DFT results

r2SCAN with spin–orbit coupling gives monoclinic C₁₆H₁₈O₂ (C2/c, No. 15) a magnitude of the valence-band spin splitting of 0.00 meV, a coefficient α of the SOC-induced valence-band spin splitting of 0.00 eV Å, a spin splitting of the conduction band of 0.00 meV and a SOC-induced spin-splitting parameter α (conduction band) of 0.00 eV Å. dielectric-dependent PBE0 gives amorphous Hf0.6Ga0.4O1.31N0.33 on SiGe3 (remark: a learned potential made the glass; this method failed its lab check) a theoretical dielectric film band gap (Eg) of 4.761 eV. r²SCAN predicts that orthorhombic MgZrZn₁₀ (Pmmm, No. 47) has a R(450 nm) of 60 %, a R(550 nm) of 57 %, a R(633 nm) of 58 % and a R(650 nm) of 58 %. HSE06 predicts that B on Si's site next to interstitial C in 4H-SiC (P63mc) has an E_bind (positive = bound) for Fermi energy at the valence band edge of 3.80 eV, an E_bind (positive = bound) for Fermi energy at mid-gap of 3.51 eV, an E_bind (positive = bound) for Fermi energy at the conduction band edge of 1.20 eV and an E_bind (positive = bound) for neutral pair from neutral constituents of 4.56 eV.